Formula	Symmetry	Method	Vibrational entropy (50 K) [J/(mol K)]	Vibrational entropy (100 K) [J/(mol K)]	Vibrational entropy (200 K) [J/(mol K)]	Vibrational entropy (298 K) [J/(mol K)]	Vibrational entropy (600 K) [J/(mol K)]	Vibrational entropy (1000 K) [J/(mol K)]
TaRu3	P-6m2	r2SCAN	12.0	42.8	96.8	133.2	200.8	251.6